Computed values

According to PBEsol, Cd4SSeTe2 in R3m, rhombohedral (biaxial ε_∥ = +4.5%, (0001) plane) has a computed bandgap of 0.18 eV.

According to r2SCAN+rVV10, Cs2AgGaF6 in C2/m, no. 12 has a computed bandgap of 3.50 eV.

According to PBEsol, Ti2AlC MAX phase in P63/mmc (+2% biaxial strain in the (0001) plane, other dimensions held) has a computed bandgap of 0.00 eV. In experiments on unstrained Ti2AlC (MAX phase, P63/mmc), the band gap is 0 eV (a metal, no gap).

According to r2SCANh, α-quartz SiO2 in P3221 has a computed bandgap of 7.40 eV. In the lab, it shows a band gap of 9.0 eV (quartz, approximate).

At the r2SCAN level, ordered Sn$_{0.25}$Si$_{0.75}$ in P$\bar{4}$m2, #115 (on the lattice of GeSi3) shows a computed bandgap of 0.15 eV.

According to r2SCAN, the (110) surface plane of L10 NiFe (5.2 Å film) has a computed bandgap of 0.00 eV.

At the HSE06 level, FrLaO$_2$ in Pna2$_1$, #33 shows a computed bandgap of 3.29 eV.

According to GW (G₀W₀@PBEsol), anatase-type zirconia in I4$_1$/amd, #141 has a computed bandgap of 5.80 eV. Experimentally, ZrO2 (phase not stated) has a band gap of 5.83 eV.